Simulation summary

[r2SCAN+rVV10] CrCuRbTe₂S (P2₁/m): Js = 0.21 T, spin polarization at EF = 39 %